DFT results

- Ru4Al5Ge (space group Cmmm): PET-OMAD-S (machine-learned potential) conventional cell volume (20 atoms) 268.5 Å³
- MgPd4Zn3 (space group P4/mmm): r²SCAN conventional cell volume 114.3 Å³, number of atoms in the cell 8
- TaTiNbW4Cr (space group Cm, no. 8): PBEsol conventional cell volume 248.7 Å³, number of atoms in the cell 16
- PtNi3Al4 (space group P4/mmm, no. 123): rVV10 conventional cell volume 103.5 Å³, number of formula units Z 1, volume per atom 12.94 Å³
- Nb4CuAl (space group I422): HSE06 conventional cell volume 198.9 Å³, number of atoms in the cell 12
- Cd2VO4 (space group C2/m, no. 12): r²SCAN conventional cell volume (14 atoms) 185.0 Å³, volume per atom 13.21 Å³
- LiYGa4 (space group P-6m2, no. 187): SevenNet-0 (machine-learned potential) conventional cell volume (Z = 1) 113.0 Å³
- SnC7Si4 (space group P1, no. 1): PBEsol conventional cell volume 152.0 Å³, number of atoms in the cell 12
- LiAg3 (space group I4/mmm, no. 139): PBE conventional cell volume (Z = 2) 136.8 Å³, volume per atom 17.10 Å³
- TlCaYSe3 (space group Imm2, no. 44): r²SCAN+rVV10 conventional cell volume (Z = 2) 329.2 Å³
- alpha-RbN3: PBEsol conventional cell volume (Z = 4) 293.2 Å³
- AgLaO2 (space group R-3m, no. 166): PBEsol conventional cell volume (hexagonal axes, Z = 3) 227.2 Å³, volume per atom 18.94 Å³
- HfSi3C4 (space group Amm2, no. 38): r²SCAN conventional cell volume (Z = 2) 187.5 Å³
- Mg8TiSi3S16 (space group Pm, no. 6): MACE-MPA-0+D3(BJ) (machine-learned potential) conventional cell volume 547.2 Å³, number of atoms in the cell 28
- BaNpTcO6 (space group P312, no. 149): r²SCAN+U conventional cell volume 148.1 Å³, number of formula units Z 1, volume per atom 16.46 Å³
- Pt8Ge3Si5 (space group Pm): r²SCAN conventional cell volume 249.6 Å³, number of formula units Z 1
- ScPaS4 (space group C2/m, no. 12): rev-vdW-DF2 conventional cell volume (12 atoms) 298.0 Å³, volume per atom 24.83 Å³
- Sr2Pd5Cd5 (space group P-6m2): PET-OMat-S (machine-learned potential) conventional cell volume (Z = 1) 266.3 Å³, volume per atom 22.19 Å³
- Sc2FeAl4Ga2 (space group I4/mmm): LDA conventional cell volume 293.6 Å³, number of formula units Z 2, volume per atom 16.31 Å³
- ZrHfNbN3 (space group P3m1, no. 156): PET-OMat-S (machine-learned potential) conventional cell volume (Z = 1) 69.67 Å³
- Ru: MS2 conventional cell volume 26.90 Å³, number of atoms in the cell 2
- LiLuS2 (space group R-3m, no. 166): r²SCAN conventional cell volume (hexagonal axes, Z = 3) 234.1 Å³
- Hg4SSe3 (space group Amm2, no. 38): r²SCAN conventional cell volume 460.2 Å³, number of formula units Z 2
- BaBe4O5 (space group Cmcm, no. 63): r²SCAN conventional cell volume 373.2 Å³, number of atoms in the cell 40, volume per atom 9.330 Å³
- zinc-blende GaBi (space group F-43m, no. 216): AM05 conventional cell volume (8 atoms) 256.2 Å³, volume per atom 32.02 Å³
- GaB2As3 (space group Cmc2_1, no. 36): MACE-MPA-0 (machine-learned potential) conventional cell volume 397.6 Å³, number of formula units Z 4
- YTiVIr2 (space group F222, no. 22): r²SCAN conventional cell volume (Z = 4) 370.4 Å³
- Ag2CuSn (space group P2_1/m, no. 11): PET-MAD-S 1.6 (machine-learned potential) conventional cell volume (8 atoms) 138.5 Å³
- Rb2ScAlAs4 (space group P4_2/m, no. 84): r²SCAN+rVV10 conventional cell volume (16 atoms) 465.1 Å³
- Na5LiF6 (space group P-3m1, no. 164): PBE conventional cell volume 147.8 Å³, number of atoms in the cell 12
- NbW3Se8 (space group Pm, no. 6): r²SCAN+D3(BJ) conventional cell volume 252.5 Å³, number of formula units Z 1, volume per atom 21.04 Å³
- CsMg4As3 (space group P4/mmm, no. 123): PBEsol conventional cell volume 211.5 Å³, number of atoms in the cell 8